Calculations on Cr1 Se4 Sn1 Zn1 (space group #74) with r2SCAN yield a formation enthalpy of -0.63 eV per atom.
With r2SCAN, we obtain for ScNi6Si6 (space group P6/mmm) a formation enthalpy of -0.55 eV per atom.
Calculations on MgPd3O6 (space group Cmmm) with r2SCAN yield a formation enthalpy of -1.05 eV per atom.
With r2SCAN, we obtain for Ba2ScTcO6 (space group C2/m) a formation enthalpy of -2.86 eV per atom.
Calculations on Cd3 Hg2 Mg1 Se6 (space group #156) with PET-OMAD-S (machine-learned potential) yield a formation enthalpy of -0.55 eV per atom.
With r2SCAN, we obtain for Ir1 Mg6 Zn1 (space group #139) a formation enthalpy of -0.16 eV per atom.
Calculations on Ba2Pd3AuGe4 (space group P-4m2) with r2SCAN yield a formation enthalpy of -0.63 eV per atom.
With PBEsol, we obtain for Au4 Ba2 Cd1 Mg1 Zn4 (space group #12) a formation enthalpy of -0.45 eV per atom.
Calculations on Mg2SnZn2O5 (space group R3m) with r2SCAN yield a formation enthalpy of -1.91 eV per atom.
With r2SCAN, we obtain for YMn2Cm2O4NBr2 (space group #115) a formation enthalpy of -2.45 eV per atom.
With r2SCAN+rVV10, we obtain for Au1 N2 Te1 (space group #2) a formation enthalpy of 0.00 eV per atom.
With r2SCAN, we obtain for Al3 B1 Sr1 (space group #99) a formation enthalpy of -0.30 eV per atom.
Calculations on Hf4 Hg1 Pd1 (space group #123) with SevenNet-l3i5 (machine-learned potential) yield a formation enthalpy of -0.33 eV per atom.
With r2SCAN+rVV10, we obtain for C14H12N4O3 (space group P-1) a formation enthalpy of -0.17 eV per atom.
With r2SCAN, we obtain for Pt1 Zn5 Zr6 (space group #71) a formation enthalpy of -0.41 eV per atom.
Calculations on Sc2Fe (space group P-1) with r2SCAN yield a formation enthalpy of 0.03 eV per atom.